triclinic BaCoRhO6 in P1, No. 1 was studied in r2SCAN+U, where its elastic stiffness C45 equals 0.2 GPa, its elastic stiffness C46 equals -15.9 GPa and its elastic stiffness C56 equals 0.0 GPa.

Within r²SCAN, orthorhombic GdNiGe3 in Cmmm, No. 65 is found to have an elastic stiffness C11 of 196 GPa, an elastic stiffness C12 of 63.1 GPa, an elastic stiffness C13 of 46.9 GPa, an elastic stiffness C22 of 258 GPa, an elastic stiffness C23 of 52.4 GPa and an elastic stiffness C33 of 181 GPa.

tetragonal Sr2IrC in I-42d, No. 122 was studied in r²SCAN, where its elastic stiffness C11 equals 80.3 GPa, its elastic stiffness C12 equals 5.7 GPa, its elastic stiffness C13 equals 9.4 GPa, its elastic stiffness C33 equals 344 GPa, its elastic stiffness C44 equals 7.7 GPa and its elastic stiffness C66 equals 20.9 GPa.

Within r²SCAN, CaMg4Ag5 in P4/mmm is found to have an elastic stiffness C11 of 72.2 GPa, an elastic stiffness C12 of 57.6 GPa, an elastic stiffness C13 of 53.2 GPa, an elastic stiffness C33 of 89.9 GPa, an elastic stiffness C44 of 39.8 GPa and an elastic stiffness C66 of 48.8 GPa.

orthorhombic La2Ru3 in Cmce, No. 64 was studied in r²SCAN, where its elastic stiffness C11 equals 162 GPa, its elastic stiffness C12 equals 72.1 GPa, its elastic stiffness C13 equals 93.8 GPa, its elastic stiffness C22 equals 127 GPa, its elastic stiffness C23 equals 82.4 GPa and its elastic stiffness C33 equals 136 GPa.

Within r2SCAN+rVV10, monoclinic AgSbTe in C2/m, No. 12 is found to have an elastic stiffness C44 of 26.9 GPa, an elastic stiffness C55 of 21.8 GPa, an elastic stiffness C66 of 17.5 GPa, an elastic stiffness C15 of -6.8 GPa, an elastic stiffness C25 of 15.4 GPa and an elastic stiffness C35 of 8.3 GPa.

hexagonal NdPdAs in P63/mmc, No. 194 was studied in r²SCAN, where its elastic stiffness C11 equals 194 GPa, its elastic stiffness C12 equals 99.9 GPa, its elastic stiffness C13 equals 64.9 GPa, its elastic stiffness C33 equals 131 GPa and its elastic stiffness C44 equals 39.0 GPa.

Within r²SCAN, ThCr2Si2-type KNi2Se2 in I4/mmm, No. 139 is found to have an elastic stiffness C11 of 93.2 GPa, an elastic stiffness C12 of 23.8 GPa, an elastic stiffness C13 of 27.5 GPa, an elastic stiffness C33 of 59.2 GPa, an elastic stiffness C44 of 21.4 GPa and an elastic stiffness C66 of 32.1 GPa.

Within r2SCAN+rVV10, Cs2Nb3O5Cl7 in C2/c is found to have an elastic stiffness C46 of -5.1 GPa.

Within r2SCAN+U+rVV10, TiCl3 in C2/c is found to have an elastic stiffness C46 of -1.4 GPa.

Within r²SCAN, tetragonal MnCoAl2 in I4/mmm, No. 139 is found to have an elastic stiffness C11 of 272 GPa, an elastic stiffness C12 of 51.3 GPa, an elastic stiffness C13 of 118 GPa, an elastic stiffness C33 of 157 GPa, an elastic stiffness C44 of 140 GPa and an elastic stiffness C66 of 80.0 GPa.

rhombohedral Zn2FeSbO6 in R3, No. 146 was studied in r2SCAN+U and HSE06, where its elastic stiffness C15 equals 3.1 GPa.

Within r²SCAN, Fe2Ni2Ir in C2/m is found to have an elastic stiffness C44 of 125 GPa, an elastic stiffness C55 of 67.0 GPa, an elastic stiffness C66 of 127 GPa, an elastic stiffness C15 of 41.1 GPa, an elastic stiffness C25 of -18.0 GPa and an elastic stiffness C35 of -9.7 GPa.

monoclinic CaY4S7 in Cm, No. 8 was studied in r²SCAN, where its elastic stiffness C44 equals 23.0 GPa, its elastic stiffness C55 equals 28.9 GPa, its elastic stiffness C66 equals 50.0 GPa, its elastic stiffness C15 equals -12.2 GPa, its elastic stiffness C25 equals -3.8 GPa and its elastic stiffness C35 equals -2.8 GPa.

Within r2SCAN+U, HfGeVO6 in P42nm is found to have an elastic stiffness C11 of 316 GPa, an elastic stiffness C12 of 191 GPa, an elastic stiffness C13 of 166 GPa, an elastic stiffness C33 of 468 GPa, an elastic stiffness C44 of 116 GPa and an elastic stiffness C66 of 237 GPa.

Na2TiSi4O11·2H2O in P4212 was studied in r²SCAN, where its elastic stiffness C11 equals 108 GPa, its elastic stiffness C12 equals 53.8 GPa, its elastic stiffness C13 equals 29.8 GPa, its elastic stiffness C33 equals 58.0 GPa, its elastic stiffness C44 equals 20.5 GPa and its elastic stiffness C66 equals 55.2 GPa.